Calculated properties

WGaAl4 (P6322) by r2SCAN meta-GGA → permittivity at 633 nm (ε1) 22, permittivity at 633 nm (ε2) 28